We ran r2SCAN on Sc3AuGa3 (Imm2) and found that its E_above_hull is 48 meV per atom, its cohesive energy of the solid is 4.12 eV per atom, its total density of states (TDOS) at E_F is 0.55 per eV per atom, its bare electronic specific heat coefficient γ is 9.03 mJ/(mol K²), its density is 6.76 g/cm^3 and its formation energy with SOC is -0.700 eV per atom.
When Ni3Pt13 (Amm2) is calculated with r2SCAN, the E_above_hull is 23 meV per atom, the cohesive energy of the solid is 5.54 eV per atom, the total density of states (TDOS) at E_F is 1.11 per eV per atom, the bare electronic specific heat coefficient γ is 41.8 mJ/(mol K²), the density is 19.24 g/cm^3 and the formation energy with SOC is -0.048 eV per atom.
We ran r2SCAN+rVV10 on orthorhombic Rb₂AgCrSe₄ (Fddd) and found that its E_above_hull is 96 meV per atom, its cohesive energy of the solid is 3.22 eV per atom, its total density of states (TDOS) at E_F is 0.43 per eV per atom, its bare electronic specific heat coefficient γ is 8.08 mJ/(mol K²) and its density is 4.51 g/cm^3.
When cubic MgZrCu₄ (F-43m) is calculated with r2SCAN, the E_above_hull is 7 meV per atom, the cohesive energy of the solid is 3.99 eV per atom, the total density of states (TDOS) at E_F is 0.34 per eV per atom, the bare electronic specific heat coefficient γ is 4.86 mJ/(mol K²) and the density is 7.15 g/cm^3.
When Li6MgPb2 (P-3m1) is calculated with r2SCAN, the E_above_hull is 24 meV per atom, the cohesive energy of the solid is 2.20 eV per atom, the total density of states (TDOS) at E_F is 0.18 per eV per atom, the bare electronic specific heat coefficient γ is 3.78 mJ/(mol K²), the density is 4.73 g/cm^3 and the formation energy with SOC is -0.349 eV per atom.
When hexagonal HoCo₄B (P6/mmm) is calculated with r2SCAN, the E_above_hull is 47 meV per atom, the total density of states (TDOS) at E_F is 0.57 per eV per atom, the bare electronic specific heat coefficient γ is 8.04 mJ/(mol K²), the density is 9.37 g/cm^3 and the non-4f contribution to the total magnetic moment is 4.48 μB per formula unit.
We ran r2SCAN on tetragonal Ca₂Ni₄Ge₃P (P-4m2) and found that its E_above_hull is 67 meV per atom, its cohesive energy of the solid is 4.37 eV per atom, its total density of states (TDOS) at E_F is 0.51 per eV per atom, its bare electronic specific heat coefficient γ is 12.0 mJ/(mol K²) and its density is 5.94 g/cm^3.
When tetragonal Ta₅Cu₄Ge₄ (I4/m) is calculated with r2SCAN, the E_above_hull is 0.0 meV per atom, the cohesive energy of the solid is 5.73 eV per atom, the total density of states (TDOS) at E_F is 0.26 per eV per atom, the bare electronic specific heat coefficient γ is 7.9 mJ/(mol K²), the density is 12.5 g/cm^3 and the formation energy with SOC is -0.285 eV per atom.
We ran r2SCAN on tetragonal GdB₂C₂ (P4/mbm) and found that its E_above_hull is 0.0 meV per atom, its cohesive energy of the solid is 6.84 eV per atom, its total density of states (TDOS) at E_F is 0.18 per eV per atom, its bare electronic specific heat coefficient γ is 2.05 mJ/(mol K²) and its density is 6.44 g/cm^3.
When cubic Fr₂LiEuI₆ (Fm-3m) is calculated with r2SCAN+rVV10, the E_above_hull is 2 meV per atom, the total density of states (TDOS) at E_F is 0.66 per eV per atom, the bare electronic specific heat coefficient γ is 15.6 mJ/(mol K²), the density is 5.26 g/cm^3 and the formation energy with SOC is -1.550 eV per atom.
When Mg3RuRh2Sn3 (P-62m) is calculated with r2SCAN, the E_above_hull is 52 meV per atom, the cohesive energy of the solid is 3.94 eV per atom, the total density of states (TDOS) at E_F is 0.41 per eV per atom, the bare electronic specific heat coefficient γ is 8.64 mJ/(mol K²), the density is 7.59 g/cm^3 and the formation energy with SOC is -0.372 eV per atom.
When monoclinic RhIrSb₆ (C2/m) is calculated with r2SCAN+rVV10, the E_above_hull is 0.0 meV per atom, the cohesive energy of the solid is 4.19 eV per atom, the total density of states (TDOS) at E_F is 0.001 per eV per atom, the bare electronic specific heat coefficient γ is 0.016 mJ/(mol K²), the density is 8.51 g/cm^3 and the formation energy with SOC is -0.404 eV per atom.
We ran r2SCAN on tetragonal NiAuZn (I4mm) and found that its E_above_hull is 65 meV per atom, its cohesive energy of the solid is 3.30 eV per atom, its total density of states (TDOS) at E_F is 0.37 per eV per atom, its bare electronic specific heat coefficient γ is 2.64 mJ/(mol K²), its density is 12.97 g/cm^3 and its formation energy with SOC is -0.124 eV per atom.
When Fe3RhIr12 (P4/mmm) is calculated with r2SCAN, the E_above_hull is 31 meV per atom, the cohesive energy of the solid is 6.62 eV per atom, the total density of states (TDOS) at E_F is 0.83 per eV per atom, the bare electronic specific heat coefficient γ is 31.0 mJ/(mol K²), the density is 19.29 g/cm^3 and the formation energy with SOC is -0.074 eV per atom.
When orthorhombic MnNp₂N₃ (Immm) is calculated with r2SCAN, the E_above_hull is 0.0 meV per atom, the cohesive energy of the solid is 5.79 eV per atom, the total density of states (TDOS) at E_F is 0.30 per eV per atom, the bare electronic specific heat coefficient γ is 4.20 mJ/(mol K²), the density is 12.08 g/cm^3 and the formation energy with SOC is -1.397 eV per atom.
We ran r2SCAN on monoclinic Ca₂Cu₂Au (C2/m) and found that its E_above_hull is 82 meV per atom, its cohesive energy of the solid is 3.43 eV per atom, its total density of states (TDOS) at E_F is 0.42 per eV per atom, its bare electronic specific heat coefficient γ is 4.95 mJ/(mol K²), its density is 6.20 g/cm^3 and its formation energy with SOC is -0.356 eV per atom.